Calculated properties

- RaMn2Am2O7 (I4/mmm): r2SCAN+U calculated bandgap 0.00 eV
- cubic AgRh₄Te₈ (F4̄3m): r2SCAN+rVV10 V/N 26.3 Å³/atom